KTlO [C2/m] / DFT (PBEsol) / unit cell volume (Z = 4) 275.9 Å³
orthorhombic SbSeI [Pnma] / r2SCANh / cell volume 405.7 Å³ / number of formula units Z 4
tetragonal Bi₂O₂Se [I4/mmm] / vdW-DF-cx / cell volume V 183.7 Å³ / number of formula units Z 2 / volume per atom 18.37 Å³
hexagonal TbCuGe [P6₃mc] / r2SCAN meta-GGA / unit cell volume 114.5 Å³ / number of formula units Z 2
tetragonal Ba₂ZrTiO₆ [P4/mmm] / DFT (PBEsol) / cell volume 135.9 Å³ / number of formula units Z 1 / volume per atom 13.59 Å³
Cu3Ge [Pm-3m] / vdW-DF3-opt2 / conventional cell volume 49.85 Å³ / number of atoms in the cell 4
orthorhombic Hg₃InAs₃Se₉ [I222] / r2SCAN+rVV10 / unit cell volume 3916 Å³ / number of atoms in the cell 128
Lu2Mn2O7 [Fd-3m] / r2SCAN meta-GGA / unit cell volume (88 atoms) 939.8 Å³
ScHfNi4Al2 [P-6m2] / HSE06 hybrid DFT / unit cell volume (8 atoms) 114.7 Å³
Si / DFT-LDA / conventional cell volume 156.5 Å³ / number of atoms in the cell 8 / volume per atom 19.57 Å³
Y2PdGe6 [Amm2] / r2SCAN meta-GGA / unit cell volume 359.9 Å³ / number of atoms in the cell 18
rhombohedral TiFe₅O₈ [R-3m] / PBE+U / cell volume (hexagonal axes, Z = 3) 472.9 Å³
rhombohedral CaIn₂GeCl₆ [R3] / HSE06 hybrid DFT / cell volume (hexagonal axes) 897.8 Å³ / number of atoms in the cell 30
zinc-blende HfC [F-43m] / DFT (PBEsol) / conventional cell volume 125.7 Å³ / number of formula units Z 4
Ti2RuRh [Fm-3m] / SCAN / volume of the unit cell (16 atoms) 229.1 Å³
orthorhombic In₂Al₂P₃Sb [Amm2] / PET-OMat-S (machine-learned potential) / unit cell volume 410.0 Å³ / number of formula units Z 2
tetragonal ordered Hg₀.₅Cd₀.₅Te [P-4m2] / r2SCANh / cell volume V 140.3 Å³ / number of atoms in the cell 4
trigonal Sr₂Ce₄Rh₁₁ [P-3m1] / DFT (PBE) / cell volume V 334.6 Å³ / number of atoms in the cell 17
tetragonal Nb₂CrFe [P4/mmm] / DFT (PBEsol) / unit cell volume 56.04 Å³ / number of formula units Z 1 / volume per atom 14.01 Å³
triclinic NdZr₁₅O₃₂ [P1] / PBE0 / unit-cell volume 574.6 Å³ / number of formula units Z 1
trigonal NiTi₃S₆ [P-31c] / r2SCAN meta-GGA / cell volume (20 atoms) 342.8 Å³ / volume per atom 17.14 Å³
monoclinic C₁₀F₈N₂ [P2₁/c] / r2SCAN+D3(BJ) / volume of the conventional unit cell (Z = 2) 526.9 Å³
trigonal Sn₂S₃ [P-3m1] / optB86b-vdW / unit cell volume (5 atoms) 116.7 Å³ / volume per atom 23.34 Å³
monoclinic CaNa₂SiSTe₃ [Cm] / HSE06 hybrid DFT / cell volume (16 atoms) 460.3 Å³
CdI2 [R-3m] / r2SCAN+rVV10 / volume of the conventional unit cell (hexagonal axes, Z = 9) 968.8 Å³
trigonal Ca₃SrTa₂O₉ [P-3m1] / r2SCAN meta-GGA / unit cell volume 225.5 Å³ / number of formula units Z 1
trigonal LaSnSbO₆ [P-31m] / DFT (PBEsol) / unit cell volume (18 atoms) 259.7 Å³
monoclinic V₃SbO₁₀ [Pc] / r2SCAN+rVV10 / unit-cell volume 385.3 Å³ / number of formula units Z 2
Sr4Ni2Ti2O11 [P4/mmm] / r2SCAN meta-GGA / cell volume 225.3 Å³ / number of formula units Z 1
tetragonal ordered InP₀.₅Sb₀.₅ [P-4m2] / DFT-LDA / volume of the conventional unit cell 116.4 Å³ / number of atoms in the cell 4
orthorhombic Ga₂Te₃ [C222₁] / r2SCAN+rVV10 / unit cell volume (20 atoms) 618.6 Å³
Zr6In3CAs2 [Cm] / DFT-LDA / cell volume (24 atoms) 484.9 Å³ / volume per atom 20.21 Å³